First-principles data

According to r2SCAN + SOC, electrons in Li4NH in I4_1/a, no. 88 has a Seebeck coefficient at 300 K (doping 1e+18 per cm³) of -408 μV/K, a Seebeck coefficient at 300 K (doping 1e+19 per cm³) of -217 μV/K, a Seebeck coefficient at 300 K (doping 1e+20 per cm³) of -72 μV/K and a Seebeck coefficient at 300 K (doping 1e+21 per cm³) of -79 μV/K.
According to r2SCAN+rVV10 with HSE06 band edges, P63/mmc BaAgSb(10-10) on F-43m GaN(110) has a valence offset (film less substrate) of 2.74 eV and a conduction offset (film less substrate) of 0.0945 eV.
According to r2SCAN meta-GGA, La2Mg4RhPd in Amm2 has a bulk modulus of 55 GPa.
According to r2SCAN meta-GGA, Lu4Zr3O12 in P-1 has an elastic constant (C45) of -3.7 GPa, an elastic constant (C46) of 1.7 GPa and an elastic constant (C56) of 5.3 GPa.
At the PET-OMat-S (machine-learned potential) level, Ba3SrAg4Se6 in Cm (-1% biaxial strain in the (100) plane) shows a lowest optical phonon at the zone centre (negative if imaginary) of 35.84 cm⁻¹.
At the r2SCAN with HSE06 band edges level, sulfur on the phosphorus site (SP) in CuGePS in R3m, no. 160 shows a unpaired electrons (charge +1) of 0.00 and a unpaired electrons (charge 0) of 1.
According to SCAN, ulexite (NaCaB5O6(OH)6·5H2O) has a lattice constant a of 6.580 Å, a lattice constant b of 8.693 Å, a lattice constant c of 12.695 Å, a cell angle α of 105.31 degrees, a cell angle β of 90.34 degrees and a cell angle γ of 108.74 degrees.
At the r2SCAN meta-GGA level, Mg2Ni3Al in P63/mmc shows a mean Bader basin volume (Mg) of 5.7 Å³, a mean Bader basin volume (Ni) of 20.2 Å³ and a mean Bader basin volume (Al) of 8.9 Å³.
According to r2SCAN meta-GGA, Al12Mg16Ge in R3m, no. 160 has a states at the Fermi level per eV per atom of its element (Al 3p) of 0.31, a states at the Fermi level per eV per atom of its element (Ge 4s) of 0.067 and a states at the Fermi level per eV per atom of its element (Ge 4p) of 0.47.
According to r2SCAN meta-GGA, La3Ru2Ge4 in C2/m has an interband ε2 (0.5 eV) of 50, an interband ε2 (0.75 eV) of 40, an interband ε2 (1 eV) of 31, an interband ε2 (1.25 eV) of 22, an interband ε2 (1.5 eV) of 21 and an interband ε2 (2 eV) of 15.
At the r2SCAN meta-GGA level, IrFeHf2 in Fm-3m, no. 225 shows a magnetisation of 0.18 T and a spin polarisation at Fermi level of 67 %.
At the r2SCAN+rVV10 level, TlSO2Cl in P2_1, no. 4 shows an electron density of states mass of 4.6 m_e, an effective density of conduction states at 300 K of 2.5e+20 per cm³, a distance to the next conduction band of 0.09 eV, a hole mass of 2.7 m_e, a hole density of states mass of 5.5 m_e and an effective density of valence states at 300 K of 3.3e+20 per cm³.
At the r2SCAN meta-GGA level, the (1 0 0) face of NiRhLaP2 in P4/nmm, no. 129 (8.1 Å film) shows a mean distance to the nearest neighbour of 2.392 Å, a distance between the film's outermost nuclei of 6.681 Å and a shortest distance between two atoms of 2.166 Å.
At the HSE06 hybrid DFT level, Zn2STe in R3m, no. 160 (remark: without LO-TO splitting) shows a highest zone-center phonon frequency of 324 cm-1.
According to r2SCAN, averaged at 300 K, over all directions, TiPbBa2O6 in Pmc2_1, no. 26 has a mean hole mass of 2.36 mₑ.
According to PBEsol+DMFT, Al12Mn in Im-3, no. 204 (-1.5% uniaxial strain along [111]) has a largest lasting moment of a d shell in the paramagnet of 0.231 μB, a largest instantaneous moment of a d shell of 1.939 μB and a mass enhancement of the quasiparticles of 1.087.
According to DFT (PBEsol), Hf6O in P-31m, no. 162 (on the lattice of Ti6O) has a mean distance to the nearest neighbour of 2.096 Å and a mean distance from the Hf site to its first shell of neighbours of 2.096 Å.
According to r2SCAN meta-GGA, Na5Sm4Si4O16F in I-4 has a largest longitudinal e of 0.16 C/m², a largest longitudinal d of 1.8 pC/N, a largest shear d of 7.4 pC/N, a size of hydrostatic d of 0.0 pC/N, a largest longitudinal g of 17.7 mV m/N and a largest thickness coupling k2 of 0.1 %.
At the r2SCAN+rVV10 level, Sr2Eu2P2O in I4/mmm shows an electrons per atom (filled shells, O 2p) of 4.9 and a band centre from the Fermi level (filled shells, O 2p) of -5.18 eV.
According to r2SCAN+rVV10, Cs2HgO2(101)/GaAs(100), coincidence cell 2 has a work of separation of 0.523 J/m², a shortest distance across of 1.83 Å and an interface dipole of -2.28 eV.
At the r2SCAN meta-GGA level, ZnMn2Ge in P4/mmm, no. 123 (remark: metallic, and in good metals electrons carry most of the heat) shows a bulk over shear modulus of 1.46, a longitudinal sound speed of 5.02 km/s, a transverse sound speed of 3.01 km/s, a mean sound speed of 3.33 km/s, a Debye temperature of 410 K and a minimum lattice thermal conductivity of 1.1 W/(m K).
According to SCAN, Sn2Mg2SbPAs2 in P1, no. 1 (2 + 2 superlattice) (remark: doubtful: it includes the strain energy of another functional's geometry) has a formation energy of -0.29 eV/atom.
At the r2SCAN meta-GGA level, PbPd8H4 in I4/mmm, no. 139 shows a bulk modulus of 162 GPa.
According to r2SCAN meta-GGA, Cu5Ni6Ta in P2/m, no. 10 has a states at the Fermi level per eV per atom of its element (Ta 5d) of 0.54, a states at the Fermi level per eV per atom of its element (Ni 3d) of 0.46 and a states at the Fermi level per eV per atom of its element (Cu 3d) of 0.14.
According to r2SCAN meta-GGA, Ge4Te3Se in R3m has a rms displacement along one axis (Ge, 0 K) of 4.9 pm, a rms displacement along one axis (Ge, 300 K) of 11.8 pm, a rms displacement along one axis (Se, 0 K) of 4.8 pm, a rms displacement along one axis (Se, 300 K) of 12.1 pm, a rms displacement along one axis (Te, 0 K) of 4.0 pm and a rms displacement along one axis (Te, 300 K) of 10.2 pm.
At the r2SCAN meta-GGA level, Zn4Au3Mn in I4/mmm, no. 139 shows a quadrupole coupling size (Zn) of 1.48 MHz and a highest NQR line (Zn) of 0.436 MHz.
At the r2SCAN+U level, CoNi3Ca4Si8O24 in P2, no. 3 shows a mean Bader charge (Ca) of 1.64 e, a mean Bader charge (Ni) of 1.40 e, a mean Bader charge (Co) of 1.46 e, a mean Bader charge (Si) of 3.32 e and a mean Bader charge (O) of -1.61 e.
At the r2SCAN meta-GGA level, Ti4La5N10 in I4/mmm, no. 139 shows a shear modulus of 66 GPa and a Young's modulus of 173 GPa.
At the r2SCAN+U level, Mn3CaK4F12 in Im-3m, no. 229 shows a mean Bader charge (K) of 0.90 e, a mean Bader charge (Ca) of 1.65 e, a mean Bader charge (Mn) of 1.64 e and a mean Bader charge (F) of -0.85 e.
At the r2SCAN meta-GGA level, Al14GaSi in Amm2, no. 38 shows an elastic constant (C11) of 142 GPa, an elastic constant (C12) of 58.1 GPa, an elastic constant (C13) of 63.0 GPa, an elastic constant (C22) of 139 GPa, an elastic constant (C23) of 69.9 GPa and an elastic constant (C33) of 137 GPa.
According to r2SCAN meta-GGA, Sm3SbO3 in C2/m, no. 12 (at 600 K) has a cubic forces at classical thermal displacements percent of harmonic of 24, a four phonon percent of heat carrying phonons scattering of 15 and a tunnelling percent of conductivity of 22.
At the r2SCAN+rVV10 level, C15H14Cl2FNO3 in P-1, no. 2 shows a nearest neighbours (H–N) of 1.02 Å, a nearest neighbours (C–H) of 1.08 Å, a nearest neighbours (C–O) of 1.22 Å, a nearest neighbours (C–F) of 1.34 Å, a nearest neighbours (C–C) of 1.38 Å and a nearest neighbours (C–Cl) of 1.73 Å.